First-principles data

| Compound | Symmetry | Method | Result |
|---|---|---|---|
| monoclinic TlInSe | P21/m | DFT (r2SCAN) | unit cell volume 187.0 Å³; number of atoms in the cell 6 |
| hexagonal MgCdZnSe3 | P63mc | hybrid DFT (HSE06) | unit cell volume (Z = 2) 313.5 Å³ |
| monoclinic V2OH2F2 | C2/c | DFT (r2SCAN) | cell volume V (Z = 4) 305.4 Å³; volume per atom 10.91 Å³ |
| trigonal SiSbCl | P3m1 | DFT (LDA) | conventional cell volume (Z = 1) 72.06 Å³ |
| monoclinic CaTlGaN2 | Cm | PET-OMat-S (machine-learned potential) | unit-cell volume 156.2 Å³; number of formula units Z 2 |
| La4Pt2CuAg5 | Fmm2 | DFT (r2SCAN) | unit cell volume (48 atoms) 1139 Å³ |
| NpCuAsO | P4/nmm | MACE-MPA-0 (machine-learned potential) | volume of the conventional unit cell (Z = 2) 126.3 Å³ |
| orthorhombic La2Bi2Ti3O12 | Aea2 | r²SCANh | volume of the unit cell 972.0 Å³; number of formula units Z 4; volume per atom 12.79 Å³ |